r²SCAN+SOC predicts that In2MgCu2S5 [Cm] (remark: The undoped crystal's own electrons and holes change the coefficient by 10 μV/K or more up to 10¹⁹ per cm³ at 600 K and up to 10¹⁹ at 900 K, and the second set's often at heavier doping and lower temperature too. Those values, of which some even have their sign reversed, hang on the gap, and on giving electrons and holes the same relaxation time. r2SCAN usually makes a gap too narrow) has an electrical conductivity per relaxation time σ/τ of the undoped material in its most conductive direction at 300 K of 0.0010 ×10¹⁸ per Ω m s, an electrical conductivity per relaxation time σ/τ of the undoped material in its most conductive direction at 600 K of 0.12 ×10¹⁸ per Ω m s, an electrical conductivity per relaxation time σ/τ of the undoped material in its most conductive direction at 900 K of 0.73 ×10¹⁸ per Ω m s, an electrical conductivity divided by relaxation time (undoped, second-best conducting axis, 300 K) of 0.00072 ×10¹⁸ per Ω m s, an electrical conductivity divided by relaxation time (undoped, second-best conducting axis, 600 K) of 0.091 ×10¹⁸ per Ω m s and an electrical conductivity divided by relaxation time (undoped, second-best conducting axis, 900 K) of 0.55 ×10¹⁸ per Ω m s.

HSE06+SOC gives Ag2SiTe2Se [Cmc21] an intrinsic σ/τ along the a axis at 600 K of 0.00015 ×10¹⁸ per Ω m s, an intrinsic σ/τ along the a axis at 900 K of 0.0071 ×10¹⁸ per Ω m s, an undoped electrical conductivity over relaxation time along the b axis at 600 K of 0.00010 ×10¹⁸ per Ω m s, an undoped electrical conductivity over relaxation time along the b axis at 900 K of 0.0049 ×10¹⁸ per Ω m s, an undoped conductivity σ along lattice vector c divided by scattering time τ at 600 K of 0.00025 ×10¹⁸ per Ω m s and an undoped conductivity σ along lattice vector c divided by scattering time τ at 900 K of 0.011 ×10¹⁸ per Ω m s.

r²SCAN+SOC predicts that ordered Mg0.5Cd0.5SiAs2 [I-4] has an intrinsic σ/τ along the a axis at 900 K of 0.00051 ×10¹⁸ per Ω m s and an undoped conductivity σ along lattice vector c divided by scattering time τ at 900 K of 0.00043 ×10¹⁸ per Ω m s.

r²SCAN+SOC predicts that Nb3Bi5O15 [Pnc2] (remark: The holes are so heavy that they may hop rather than move in bands, which the calculation assumes) has an undoped electrical conductivity over relaxation time along the b axis at 900 K of 0.00020 ×10¹⁸ per Ω m s.

r²SCAN+SOC predicts that HfSiTe [P4/nmm] (remark: The undoped crystal's own electrons and holes change the coefficient by 10 μV/K or more up to 10²¹ per cm³ at 300 K, up to 10²¹ at 600 K and up to 10²¹ at 900 K, and the second set's often at heavier doping and lower temperature too. Those values, of which some even have their sign reversed, hang on the overlap, and on giving electrons and holes the same relaxation time. r2SCAN can close a real gap. HSE06 gives these bands no gap) has an intrinsic σ/τ along the a axis at 300 K of 360 ×10¹⁸ per Ω m s, an intrinsic σ/τ along the a axis at 600 K of 360 ×10¹⁸ per Ω m s, an intrinsic σ/τ along the a axis at 900 K of 350 ×10¹⁸ per Ω m s, an undoped conductivity σ along lattice vector c divided by scattering time τ at 300 K of 31 ×10¹⁸ per Ω m s, an undoped conductivity σ along lattice vector c divided by scattering time τ at 600 K of 31 ×10¹⁸ per Ω m s and an undoped conductivity σ along lattice vector c divided by scattering time τ at 900 K of 31 ×10¹⁸ per Ω m s.

HSE06+SOC predicts that ordered AlSb0.25As0.75 [P-43m] has a relaxation-time-normalized electrical conductivity of the undoped crystal at 600 K of 2.8e-05 ×10¹⁸ per Ω m s and a relaxation-time-normalized electrical conductivity of the undoped crystal at 900 K of 0.0026 ×10¹⁸ per Ω m s.

HSE06+SOC gives LiRh2Si2 [P4/mbm] an intrinsic σ/τ along the a axis at 300 K of 380 ×10¹⁸ per Ω m s, an intrinsic σ/τ along the a axis at 600 K of 380 ×10¹⁸ per Ω m s, an intrinsic σ/τ along the a axis at 900 K of 390 ×10¹⁸ per Ω m s, an undoped conductivity σ along lattice vector c divided by scattering time τ at 300 K of 500 ×10¹⁸ per Ω m s, an undoped conductivity σ along lattice vector c divided by scattering time τ at 600 K of 500 ×10¹⁸ per Ω m s and an undoped conductivity σ along lattice vector c divided by scattering time τ at 900 K of 500 ×10¹⁸ per Ω m s.